Task: estimate the r²SCAN shifted to the HSE06 gap result for Lu$_{2}$ZnS$_{4}$ [No. 62].
Answer: real part of the refractive index for E ∥ a at 589 nm 2.45, refractive index for 589 nm light polarised parallel to the b-axis 2.46 and refractive index n in the crystallographic c direction at λ = 589 nm 2.45

Task: estimate the HSE06 result for Na$_{3}$U$_{2}$VS$_{6}$ [No. 12].
Answer: calculated energy gap 1.06 eV

Task: estimate the r²SCAN with spin–orbit coupling result for mobile electrons in beta-zinc tetraborate.
Answer: Seebeck coefficient at 300 K and a carrier concentration of 1e+18 cm⁻³ -444 uV/K, Seebeck coefficient at 300 K and a carrier concentration of 1e+19 cm⁻³ -251 uV/K, Seebeck coefficient at 300 K and a carrier concentration of 1e+20 cm⁻³ -92 uV/K and Seebeck coefficient at 300 K and a carrier concentration of 1e+21 cm⁻³ -26 uV/K

Task: estimate the r²SCAN result for La$_{5}$PtGe$_{2}$ [No. 55].
Answer: C$_{44}$ 35.1 GPa, C$_{55}$ 31.3 GPa and C$_{66}$ 22.6 GPa

Q: What does r²SCAN+rVV10 and r²SCAN give for K2ZnBr4 [P21] (remark: signs depend on the cell's orientation)?
A: The piezoelectric matrix element e$_{14}$ (stress-charge form) is 0.01 C/m2, the piezoelectric matrix element e$_{16}$ (stress-charge form) is 0.01 C/m2, the piezoelectric matrix element e$_{21}$ (stress-charge form) is -0.02 C/m2, the piezoelectric matrix element e$_{22}$ (stress-charge form) is -0.41 C/m2, the piezoelectric matrix element e$_{23}$ (stress-charge form) is 0.16 C/m2 and the piezoelectric matrix element e$_{25}$ (stress-charge form) is -0.01 C/m2.

Q: What does r²SCAN and HSE06 give for AgCO$_{3}$ [No. 15]?
A: The low-frequency dielectric constant is 10.8.

Task: estimate the r²SCAN result for TaVC2 [R-3m].
Answer: highest phonon frequency ω$_{max}$ 715 1/cm, mean vibrational frequency 398 1/cm, Debye characteristic temperature from the first moment of the phonon spectrum 763 K, widest gap in the phonon density of states 223 1/cm, ZPVE 74.0 meV/atom and isochoric specific heat capacity (298 K) 0.281 J g⁻¹ K⁻¹

Task: estimate the r²SCAN shifted to the HSE06 gap result for barium hexafluorogermanate (BaGeF$_{6}$) [No. 166].
Answer: refractive index in the long-wavelength limit 1.49, electronic contribution to the dielectric constant 2.21, real part of the complex refractive index at 589 nm 1.49, zero-frequency electronic birefringence Δn(0) 0.018, birefringence at 589 nm 0.018 and V$_{d}$ 110